Simulation summary

Task: estimate the DFT (r2SCAN) result for a neutral Si vacancy in HfPtSi in Pnma (Si-rich).
Answer: ΔEf without atomic relaxation 3.17 eV and net moment change 0.0 Bohr magnetons

Q: What does DFT (r2SCAN) give for a neutral vacancy on the Mn sublattice (VMn) in hexagonal Mn3Ge in P63/mmc (under manganese-rich conditions)?
A: The ΔEf without atomic relaxation is 0.72 eV and the net moment change is -1.7 Bohr magnetons.

Q: What does DFT (r2SCAN) give for a neutral Cu vacancy in Cu2HfIn in Fm-3m (Cu-rich)?
A: The ΔEf without atomic relaxation is 0.52 eV and the net moment change is 0.0 Bohr magnetons.

Q: What does DFT (r2SCAN) give for a neutral Zn vacancy in ZnPtF6 in R-3 (Zn-rich)?
A: The ΔEf without atomic relaxation is 8.00 eV and the net moment change is 2 Bohr magnetons.

Task: estimate the DFT (r2SCAN) result for a neutral La vacancy in LaYO3 in Ibca (site 8d at 0.25 0.22 0, La-rich).
Answer: ΔEf without atomic relaxation 14.77 eV and net moment change 1 Bohr magnetons

Task: estimate the DFT (r2SCAN) result for a neutral Fe vacancy in YFe2Si2 in I4/mmm (Fe-rich).
Answer: ΔEf without atomic relaxation 1.85 eV and net moment change -2.9 Bohr magnetons

Q: What does DFT (r2SCAN) give for a neutral vacancy on the Co sublattice (v_Co) in Co2VGa in Fm-3m (under cobalt-rich conditions)?
A: The ΔEf without atomic relaxation is 1.69 eV and the net moment change is -3 Bohr magnetons.

Q: What does DFT (r2SCAN) give for a neutral vacancy on the Ta sublattice (VTa) in Ta4Ni2N in Fd-3m (Wyckoff site 48f, x = 0.44, y = 0.12, z = 0.12, Ta-rich chemical potential)?
A: The ΔEf without atomic relaxation is 3.71 eV and the net moment change is 0.0 Bohr magnetons.

Task: estimate the DFT (r2SCAN) result for a neutral O vacancy in Hf3TiO8 in P-1 (site 2i at 0.44 0.16 0.83, O-rich).
Answer: ΔEf without atomic relaxation 6.23 eV and net moment change 0.0 Bohr magnetons

Q: What does r2SCAN+rVV10 give for a neutral vacancy on the Mo sublattice (VMo) in 3R-MoS2 (under molybdenum-rich conditions)?
A: The ΔEf without atomic relaxation is 7.68 eV and the net moment change is 0.0 Bohr magnetons.

Q: What does DFT (r2SCAN) give for a neutral vacancy on the Ru sublattice (VRu) in tetragonal Ru2Sn3 (2a site (0, 0, 0.25), Ru-rich conditions)?
A: The ΔEf without atomic relaxation is 1.76 eV and the net moment change is 0.0 Bohr magnetons.

Q: What does DFT (r2SCAN) give for a neutral Al vacancy in Mn2Al3 in P4132 (Al-rich)?
A: The ΔEf without atomic relaxation is 1.48 eV and the net moment change is 0.0 Bohr magnetons.

Q: What does DFT (r2SCAN) give for a neutral In vacancy in Zr2Cu2In in P42/mnm (In-rich) (remark: ends as Cu on In's site beside a vacancy of Cu)?
A: The ΔEf without atomic relaxation is 3.59 eV and the net moment change is 0.5 Bohr magnetons.

Q: What does DFT (r2SCAN) give for a neutral Al vacancy in PrCu4Al8 in I4/mmm (site 8j at 0.28 0.5 0, Al-rich)?
A: The ΔEf without atomic relaxation is 0.91 eV and the ΔM_tot (excluding 4f moments) is 0.0 Bohr magnetons.

Task: estimate the DFT (r2SCAN) result for a neutral O vacancy in SrTiO3 in Imma (site 8g at 0.25 0.51 0.25, O-rich).
Answer: ΔEf without atomic relaxation 6.48 eV and net moment change 0.0 Bohr magnetons

Task: estimate the DFT (r2SCAN) result for a neutral vacancy on the Zn sublattice (VZn) in Gd2Zn(SO4)2(TeO3)2 in P-1 (under zinc-rich conditions).
Answer: ΔEf without atomic relaxation 7.30 eV and net moment change -2 Bohr magnetons